compound; symmetry; method; remark; result
CaCNP; R3m; DFT-PBEsol; -; "volume of the unit cell (hexagonal axes) 232.1 Å³; number of formula units Z 3"
TiW3S4Se4; P3m1, No. 156; r2SCAN+D3(BJ); -; "volume of the unit cell 234.1 Å³; number of atoms in the cell 12"
GeSc2Te4; I-4m2, No. 119; PET-OMat-S (machine-learned potential); -; volume of the unit cell (14 atoms) 412.8 Å³
Mn2RuPd9; P-3m1, No. 164; DFT (r2SCAN); -; "volume of the unit cell 178.7 Å³; number of formula units Z 1; volume per atom 14.89 Å³"
Y5AsP3; Cm, No. 8; hybrid DFT (HSE06); -; "volume of the unit cell 451.1 Å³; number of atoms in the cell 18"
delta-molybdenum mononitride; P63mc, No. 186; TPSS; -; "volume of the unit cell 162.0 Å³; number of atoms in the cell 16; volume per atom 10.12 Å³"
Si4GeSn3; P2; hybrid DFT (HSE06); -; "volume of the unit cell 203.6 Å³; number of formula units Z 1; volume per atom 25.45 Å³"
La2C; R-3m, No. 166; DFT (r2SCAN); -; volume of the unit cell (hexagonal axes, Z = 3) 254.1 Å³
hexagonal cobalt monoxide; -; r2SCAN+U+rVV10; -; "volume of the unit cell 47.28 Å³; number of formula units Z 2; volume per atom 11.82 Å³"
LiUO3; R-3c; r2SCANh; -; "volume of the unit cell (hexagonal axes) 382.0 Å³; number of formula units Z 6"
CsNaCuAs; P21/m; r2SCAN+rVV10; -; "volume of the unit cell (8 atoms) 233.4 Å³; volume per atom 29.17 Å³"
Pd9Ag2Au; P-3m1, No. 164; N12; -; volume of the unit cell (12 atoms) 184.1 Å³
Al2InGaO6; R3, No. 146; DFT (LDA); -; "volume of the unit cell (hexagonal axes) 284.1 Å³; number of formula units Z 3; volume per atom 9.472 Å³"
CdSr2IrO5; Immm; DFT (LDA); -; volume of the unit cell (18 atoms) 249.8 Å³
FeSnPb; Ima2, No. 46; DFT-PBEsol; -; volume of the unit cell (Z = 4) 235.9 Å³
calcium magnesium oxide; Pmmn, No. 59; DFT (r2SCAN); -; "volume of the unit cell (8 atoms) 92.64 Å³; volume per atom 11.58 Å³"
chalcopyrite zinc silicon phosphide; I-42d, No. 122; revPBE; -; volume of the unit cell (16 atoms) 315.0 Å³
WS3; Im-3; DFT (r2SCAN); -; volume of the unit cell (Z = 8) 612.1 Å³
Sr4Mg4Si3Ge; Pm, No. 6; PET-OMAD-S (machine-learned potential); -; "volume of the unit cell 297.3 Å³; number of formula units Z 1"
Co3Pa(BO3)4; C2, No. 5; r2SCAN+U; -; "volume of the unit cell 403.2 Å³; number of atoms in the cell 40"
MnFeCo6; P4/mmm, No. 123; MEAM (force field); -; volume of the unit cell (Z = 1) 89.94 Å³
Co4PtPd3; R3m, No. 160; DFT-PBEsol; -; "volume of the unit cell (hexagonal axes) 307.4 Å³; number of formula units Z 3; volume per atom 12.81 Å³"
CaTi3Bi4; Fmmm, No. 69; DFT (r2SCAN); -; "volume of the unit cell (64 atoms) 1561 Å³; volume per atom 24.39 Å³"
Sr2C3; Pnnm, No. 58; DFT (r2SCAN); -; "volume of the unit cell 201.4 Å³; number of atoms in the cell 10"
CsMgBi; P4/nmm, No. 129; hybrid DFT (HSE06); -; "volume of the unit cell (Z = 2) 232.9 Å³; volume per atom 38.81 Å³"
CaMn2Si2N; I4/mmm, No. 139; DFT-PBEsol; not the ground state; "volume of the unit cell 165.1 Å³; number of atoms in the cell 12; volume per atom 13.76 Å³"
CaFCl; P3m1, No. 156; PBE+D3(BJ); -; "volume of the unit cell 181.2 Å³; number of formula units Z 3; volume per atom 20.13 Å³"
SnSi2Ge3C6; Cm, No. 8; GFN1-xTB (tight binding); -; volume of the unit cell (Z = 2) 289.8 Å³
IrCu8; I4/mmm; DFT (r2SCAN); -; "volume of the unit cell (18 atoms) 213.5 Å³; volume per atom 11.86 Å³"
BaSrAg; I4mm, No. 107; HISS; -; "volume of the unit cell (Z = 2) 255.5 Å³; volume per atom 42.58 Å³"
ScZr2In3; Cmmm, No. 65; DFT-PBEsol; -; "volume of the unit cell 255.4 Å³; number of formula units Z 2"
InGaSe2; R3m, No. 160; PET-MAD-S 1.6+D3(BJ) (machine-learned potential); -; "volume of the unit cell (hexagonal axes) 320.9 Å³; number of formula units Z 3"